1. V2Pt3Zn [P4/mmm], +1.5% uniaxial strain along [001], other dimensions held: PBEsol+DMFT electronic heat capacity coefficient γ 11.946 mJ/(mol K²)
2. CdZnTe₂ [I4̄2d, tetragonal]: r2SCAN+rVV10 isochoric heat capacity (50 K) 47.2 J/(mol K), isochoric heat capacity (100 K) 78.0 J/(mol K), isochoric heat capacity (200 K) 93.2 J/(mol K), isochoric heat capacity (298 K) 96.8 J/(mol K), isochoric heat capacity (600 K) 99.2 J/(mol K), isochoric heat capacity (1000 K) 99.6 J/(mol K)
3. V₃Mo₂Cr₂ [C2/m, monoclinic]: r2SCAN energy above hull 76 meV/atom, cohesive energy 4.62 eV/atom, states at Fermi level 0.68 per eV per atom, unenhanced Sommerfeld coefficient 11.27 mJ/(mol K²), density 7.83 g/cm³
4. SrScIn [P6₃/mmc, hexagonal]: r2SCAN energy above hull 156 meV/atom, cohesive energy 3.04 eV/atom, states at Fermi level 0.15 per eV per atom, unenhanced Sommerfeld coefficient 1.05 mJ/(mol K²), density 4.56 g/cm³
5. Ca₂SnI₆ [P3̄1m, trigonal]: r2SCAN+rVV10 vibrational entropy (50 K) 103.5 J/(mol K), vibrational entropy (100 K) 217.8 J/(mol K), vibrational entropy (200 K) 359.1 J/(mol K), vibrational entropy (298 K) 446.4 J/(mol K), vibrational entropy (600 K) 601.2 J/(mol K), vibrational entropy (1000 K) 715.5 J/(mol K)
6. Hf5MnSb2 [I4/mcm], (101) surface, 7.3 Å film: PBEsol+DMFT electronic heat capacity coefficient γ 15.568 mJ/(mol K²)
7. Cu2ScTe3 [C2/m]: r2SCAN, harmonic, at constant volume harmonic heat capacity at 298 K by r2SCAN 144.0 J/(mol K)
8. ZrRhIn [P-62m]: r2SCAN energy above hull 28 meV/atom, cohesive energy 5.23 eV/atom, states at Fermi level 0.69 per eV per atom, unenhanced Sommerfeld coefficient 4.92 mJ/(mol K²), density 9.09 g/cm³
9. Mg₂TeSe [Cm, monoclinic]: r2SCAN+rVV10 vibrational entropy (50 K) 22.0 J/(mol K), vibrational entropy (100 K) 53.6 J/(mol K), vibrational entropy (200 K) 104.8 J/(mol K), vibrational entropy (298 K) 140.4 J/(mol K), vibrational entropy (600 K) 207.6 J/(mol K), vibrational entropy (1000 K) 258.0 J/(mol K)
10. Cu₁₀Sn₃ with 10/20 substitution of Cu atoms by Au and 3/6 substitution of Sn atoms by Zn: r2SCAN (remark: it fails the test of stability) volume change on forming from the elements -2.88 %, heat of formation -0.0730 eV/atom, energy above competing phases 0.046 eV/atom
11. YGe₂ [Cmmm, orthorhombic]: r2SCAN vibrational entropy (50 K) 14.7 J/(mol K), vibrational entropy (100 K) 43.8 J/(mol K), vibrational entropy (200 K) 87.0 J/(mol K), vibrational entropy (298 K) 115.2 J/(mol K), vibrational entropy (600 K) 166.5 J/(mol K), vibrational entropy (1000 K) 204.3 J/(mol K)
12. RhSnS [P2₁/c, monoclinic]: r2SCAN vibrational entropy (50 K) 6.3 J/(mol K), vibrational entropy (100 K) 25.2 J/(mol K), vibrational entropy (200 K) 60.9 J/(mol K), vibrational entropy (298 K) 87.0 J/(mol K), vibrational entropy (600 K) 136.8 J/(mol K), vibrational entropy (1000 K) 174.6 J/(mol K)
13. Nb₄SiC₂P [P6̄m2, hexagonal]: r2SCAN energy above hull 42 meV/atom, cohesive energy 6.87 eV/atom, states at Fermi level 0.32 per eV per atom, unenhanced Sommerfeld coefficient 6.08 mJ/(mol K²), density 6.84 g/cm³
14. Sc3RhNi2Sn3 [P-62m]: PBEsol+DMFT electronic heat capacity coefficient γ 9.216 mJ/(mol K²)
15. RhGa₂Ge [Cmcm, orthorhombic]: r2SCAN energy above hull 138 meV/atom, cohesive energy 4.05 eV/atom, states at Fermi level 0.20 per eV per atom, unenhanced Sommerfeld coefficient 1.88 mJ/(mol K²), density 8.14 g/cm³
16. Ti₄SnGeC₂ [P6̄m2, hexagonal]: r2SCAN energy above hull 11 meV/atom, cohesive energy 5.98 eV/atom, states at Fermi level 0.40 per eV per atom, unenhanced Sommerfeld coefficient 7.52 mJ/(mol K²), density 6.00 g/cm³, formation energy with spin-orbit coupling -0.839 eV/atom
17. W₃Al₄Ge₂ [C2, monoclinic]: r2SCAN energy above hull 39 meV/atom, cohesive energy 5.20 eV/atom, states at Fermi level 0.28 per eV per atom, unenhanced Sommerfeld coefficient 5.85 mJ/(mol K²), density 9.90 g/cm³, formation energy with spin-orbit coupling -0.072 eV/atom
18. TaNiPd [Cmcm, orthorhombic]: r2SCAN energy above hull 34 meV/atom, cohesive energy 5.93 eV/atom, states at Fermi level 0.61 per eV per atom, unenhanced Sommerfeld coefficient 4.29 mJ/(mol K²), density 13.56 g/cm³, formation energy with spin-orbit coupling -0.356 eV/atom
19. Sr₆MgAg₅ [Immm, orthorhombic]: r2SCAN energy above hull 74 meV/atom, cohesive energy 2.42 eV/atom, states at Fermi level 0.91 per eV per atom, unenhanced Sommerfeld coefficient 25.7 mJ/(mol K²), density 4.92 g/cm³
20. AlCrF₆ [R3̄, rhombohedral]: r2SCAN+U isochoric heat capacity (50 K) 14.4 J/(mol K), isochoric heat capacity (100 K) 56.0 J/(mol K), isochoric heat capacity (200 K) 119.2 J/(mol K), isochoric heat capacity (298 K) 152.8 J/(mol K), isochoric heat capacity (600 K) 185.6 J/(mol K), isochoric heat capacity (1000 K) 194.4 J/(mol K)
21. SrInSn [P-6m2]: r2SCAN energy above hull 97 meV/atom, cohesive energy 3.02 eV/atom, states at Fermi level 0.39 per eV per atom, unenhanced Sommerfeld coefficient 2.73 mJ/(mol K²), density 5.52 g/cm³, formation energy with spin-orbit coupling -0.540 eV/atom
22. VN [I4/mmm]: PBEsol+DMFT electronic heat capacity coefficient γ 6.004 mJ/(mol K²); vs experimental value: VN (B1, Fm-3m): Sommerfeld coefficient = 8.6 mJ/(mol K²) (low-temperature specific heat)
23. FeMn4 [I4/m], at 12 GPa: PBEsol+DMFT electronic heat capacity coefficient γ 30.460 mJ/(mol K²)
24. Sr₂Sn [Fm3̄m, cubic]: PBEsol lowest optical phonon at the zone centre (negative if imaginary) 108.4 cm⁻¹, mean linear thermal expansion coefficient at 300 K 14.90 10⁻⁶/K, mean Grüneisen parameter at 300 K 1.220, heat capacity at constant pressure at 300 K 74.79 J/(mol K), entropy at 298.15 K 141.72 J/(mol K)
25. NiPd₂Sn [P4/mmm, tetragonal]: PBEsol mean linear thermal expansion coefficient at 300 K 12.24 10⁻⁶/K, mean Grüneisen parameter at 300 K 2.429, heat capacity at constant pressure at 300 K 99.20 J/(mol K), entropy at 298.15 K 145.04 J/(mol K)
26. Zr₃TaC₄ [Pm3̄m, cubic]: r2SCAN energy above hull 26 meV/atom, cohesive energy 7.87 eV/atom, states at Fermi level 0.20 per eV per atom, unenhanced Sommerfeld coefficient 3.76 mJ/(mol K²), density 8.35 g/cm³, formation energy with spin-orbit coupling -0.932 eV/atom
27. MgTaRh₂ [P4/mmm, tetragonal]: PBEsol+DMFT electronic heat capacity coefficient γ 7.612 mJ/(mol K²)
28. Rb₂SnTe₄ [Pnma, orthorhombic], element: Rb: r2SCAN+rVV10, harmonic ratio of the lowest phonon gap's upper edge to its lower (1 if there is no gap) by r2SCAN 1.25, zero-point energy by r2SCAN 15.3 meV per atom, vibrational entropy at 298 K by r2SCAN 366.8 J/(mol K), mean frequency of Rb's vibrations by r2SCAN 61 cm⁻¹, mean force constant of Rb by r2SCAN 21 N/m, root-mean-square displacement of Rb along one axis at 0 K by r2SCAN 0.0615 Å
29. Mo₂RhS₂Se₄ [P3m1, trigonal]: PBEsol+DMFT electronic heat capacity coefficient γ 6.912 mJ/(mol K²)
30. LaCuSeS [P2₁/c, monoclinic]: r2SCAN isochoric heat capacity (50 K) 36.4 J/(mol K), isochoric heat capacity (100 K) 68.8 J/(mol K), isochoric heat capacity (200 K) 89.6 J/(mol K), isochoric heat capacity (298 K) 94.8 J/(mol K), isochoric heat capacity (600 K) 98.4 J/(mol K), isochoric heat capacity (1000 K) 99.2 J/(mol K)
31. Mo₃AsP₂ [R32, rhombohedral]: PBEsol mean linear thermal expansion coefficient at 300 K 5.577 10⁻⁶/K, mean Grüneisen parameter at 300 K 1.490, heat capacity at constant pressure at 300 K 132.48 J/(mol K), entropy at 298.15 K 136.50 J/(mol K)
32. MoRhIr₆ [P6̄m2, hexagonal]: r2SCAN energy above hull 53 meV/atom, cohesive energy 6.86 eV/atom, states at Fermi level 0.98 per eV per atom, unenhanced Sommerfeld coefficient 18.56 mJ/(mol K²), density 19.67 g/cm³, formation energy with spin-orbit coupling -0.137 eV/atom